Simulation summary

formula  symmetry  theory  result
Ag2PtGa  F-43m  r²SCAN  volume of the conventional unit cell (Z = 4) 256.7 Å³
cadmium monosulfide (CdS)  R3m  LDA  cell volume (hexagonal axes, Z = 15) 720.7 Å³; volume per atom 24.02 Å³
NaBi2FeO6  P2_1  r2SCAN+U  volume of the unit cell (20 atoms) 253.8 Å³
Cs2FeS2  Ibam  PET-OMat-S (machine-learned potential)  volume of the conventional unit cell (Z = 4) 658.0 Å³